Simulation summary

Calculations on C28H37N3O9 (P1) with r2SCAN+rVV10 shifted to the HSE06 gap yield a n(589 nm) at 27° from the a axis of 1.56, a principal refractive index at 589 nm (axis inclined 48° to c) of 1.84 and a refractive index at 589 nm for light polarized at 36° to b of 1.86.
With WC, we obtain for B2 MoW (Pm-3m) (1 + 1 superlattice) a Debye temperature (elastic) of 414.6 K.
Calculations on Cs2SnP2 (Ibam) with r2SCAN yield a ΔHf of -0.51 eV atom⁻¹.
With r2SCAN+rVV10, we obtain for C5H9Br4FeN2 (P2_1, monoclinic) a principal EFG component Vzz at the Fe site of 0.91 ×10²¹ V/m² and an asymmetry parameter of the electric field gradient at Fe of 0.09.
With HSE06+SOC, we obtain for orthorhombic Sr2Si (Pnma) a ni(600 K) of 1.7e+16 cm^-3 and a ni(900 K) of 5.9e+17 cm^-3.
Calculations on LuTa4Re3Os2 (R-3m, rhombohedral) with r2SCAN yield a volume per atom of 16.4 Å³/atom.
With r2SCAN+SOC, we obtain for holes in zinc orthoborate (Zn3(BO3)2) (P-1, triclinic) a thermoelectric power (TEP) at room temperature with doping of 1e+18 per cubic centimetre of 694 μV K⁻¹, a thermoelectric power (TEP) at room temperature with doping of 1e+19 per cubic centimetre of 496 μV K⁻¹, a thermoelectric power (TEP) at room temperature with doping of 1e+20 per cubic centimetre of 297 μV K⁻¹ and a thermoelectric power (TEP) at room temperature with doping of 1e+21 per cubic centimetre of 102 μV K⁻¹.
Calculations on V3Cr7 (C2/m, monoclinic) with r2SCAN+SOC yield a magnetocrystalline anisotropy coefficient of 0.039 MJ/m³, an E_MAE of 0.0031 meV per magnetic atom and a μ₀M_spin of 0.17 T.
With SevenNet-0 (machine-learned potential), we obtain for CuAuSn (I4mm, tetragonal) a stiffness matrix element C44 of 6.95 GPa and a Poisson's ratio (Voigt–Reuss–Hill average) of 0.455.
With r2SCAN, we obtain for Y2WO6 (P212121) a phonon cutoff frequency of 848 cm^-1, a highest zone-centre LO frequency of 848 cm^-1, a phonon band center of 359 cm^-1, a TD derived from the average phonon frequency of 688 K, a width of the largest phonon bandgap of 65 cm^-1 and a zero-point energy of 66.7 meV/atom.
With r2SCAN, we obtain for Ca2LaNbO6 (P2_1/c, monoclinic) an unsigned quadrupole coupling constant (QCC) of La of 81.0 MHz, a highest La NQR frequency of 16.5 MHz, a principal EFG component Vzz at the Nb site of -4.20 ×10²¹ V/m², an asymmetry parameter of the electric field gradient at Nb of 0.73, an unsigned quadrupole coupling constant (QCC) of Nb of 32.5 MHz and a highest Nb NQR frequency of 5.17 MHz.
Calculations on Cs2CdNiF6 (Fm-3m, cubic) with HSE12s (remark: not the ground state) yield a computed widest gap in the density of states around EF of 6.381 eV, a computed occupied-unoccupied gap of 6.381 eV and a largest atomic spin magnetic moment of 1.831 Bohr magnetons.
Calculations on SrB2S4 (P21/c) (at 600 K) with r2SCAN yield a phonon frequency below which 50% of the heat is carried of 50 cm^-1 and a phonon frequency below which 90% of the heat is carried of 318 cm^-1.
With HSE06+SOC, we obtain for LiBeAs (P4/nmm, tetragonal) a S_undoped(900 K) of 0 μV K⁻¹.
With r2SCAN, we obtain for indium(III) antimonide (InSb) (+2.4% uniaxial strain along [001], other dimensions held) a mean nearest-neighbour (NN) spacing of 2.862 Å, a shortest In–neighbor distance in the first coordination shell of 2.862 Å and a longest center-to-vertex distance in the In coordination polyhedron of 2.862 Å.
Calculations on Ir(111) on Ga2O3(11−20) (corundum structure) with r2SCAN+rVV10 with HSE06 band edges yield a Schottky barrier height for electrons of 1.38 eV. When Ir on Ga2O3 (β) is measured, the Schottky barrier for electrons is 1.29 eV (n-type, e-beam evaporated contact, ideality factor 1.45, I-V).
With r2SCAN, we obtain for YCoC2 (Cmcm, orthorhombic) a plasma frequency of 1.87 eV, a root mean square (RMS) electron velocity on the Fermi surface of 3.72 ×10⁵ m/s, a ρ0 × λ of 55.3 ×10⁻¹⁶ Ω m², a minimum plasma energy ħω_p of 1.29 eV, a largest intraband plasma frequency of 2.43 eV and a resistivity scaling figure of merit ρλ for the best axis of 33.7 ×10⁻¹⁶ Ω m².
Calculations on MoPd4Pt4 (I4/mmm) with r2SCAN yield a minimum Pt–Pt interatomic distance of 2.70 Å, a nearest-neighbour Mo–Pd distance of 2.74 Å and a nearest-neighbour Mo–Pt distance of 2.74 Å.
With r2SCAN, we obtain for Ca2Zn(BO3)2 (C2/m, monoclinic) a theoretical density of 3.81 g cm⁻³.
Calculations on Ba2OTe (P4/nmm, tetragonal) with HSE06 yield a computed direct gap Eg^dir of 2.61 eV. Measurements on it find an optical gap of 3.0 eV (approximate value).
With r2SCAN, we obtain for Ba8HfTi7O24 (I4mm) an in-plane (ab) hole effective mass of 1.1 mₑ.
With r2SCAN, we obtain for ZrTiAg (I4mm, tetragonal) a ΔHf of -0.06 eV atom⁻¹.
Calculations on C6H5Cl2NaO4S (P2_1/c, monoclinic) with r2SCAN+rVV10 yield an unsigned quadrupole coupling constant (QCC) of S of 1.31 MHz and a highest S NQR frequency of 0.668 MHz.
Calculations on BaZnP14 (Pnma) with r2SCAN shifted to the HSE06 gap yield a computed optical absorption onset relative to Eg of 0.14 eV, an absorption threshold for vertical transitions at α = 10 μm⁻¹ of 2.50 eV, a direct contribution to the absorption coefficient at 589 nm of 1.9 per μm and a theoretical maximum power conversion efficiency of a 0.5 μm thick solar cell from direct absorption of 21.1 %.
Calculations on V3Ni5 (Cmmm, orthorhombic) with r2SCAN yield a compression modulus of 208 GPa.
Calculations on the (103) facet of YCu2Sb2 (P4/nmm, tetragonal) with r2SCAN yield a surface formation energy of 0.31 J/m².
With r2SCAN, we obtain for Ir2CrGa (I4/mmm, tetragonal) an Ir 5d orbital occupancy per atom of 8.0, a barycentre of the filled part of the Ir 5d band referenced to the Fermi energy of -3.21 eV, a Cr 3d orbital occupancy per atom of 4.9, a barycentre of the filled part of the Cr 3d band referenced to the Fermi energy of -2.36 eV, a Ga 4s orbital occupancy per atom of 1.2 and a barycentre of the filled part of the Ga 4s band referenced to the Fermi energy of -7.69 eV.
Calculations on Ca2Rh2Al (C2/c) (spin-orbit: if heavy) with r2SCAN yield an electrical resistivity of a square nanowire 8 nm wide at room temperature (r2SCAN, with any SOC correction) of 44.6 μΩ cm.
Calculations on Li5RuO6 (C2/m, monoclinic) with r2SCAN yield a saturation magnetic polarisation Js of 0.12 T and a spin polarization at the Fermi level of 100 %.
With r2SCAN+U, we obtain for Sr3ZrV2O9 (C2, monoclinic) a m*h,∥c of 3.1 mₑ, a hole effective mass along b of 3.4 mₑ and a hole effective mass perpendicular to the bc plane of 5.2 mₑ.
Calculations on Y3BiSe6 (Cmc2_1, orthorhombic) with r2SCAN+rVV10 yield a Bader volume averaged over Y sites of 15.5 Å^3, a Bader volume averaged over Bi sites of 26.6 Å^3 and a Bader volume averaged over Se sites of 33.0 Å^3.
With r2SCAN, we obtain for FeIr3Al4 (P4/mmm, tetragonal) a D(EF) with spin-orbit interaction of 0.21 per eV per atom and a cohesive energy including spin-orbit coupling of 5.59 eV atom⁻¹.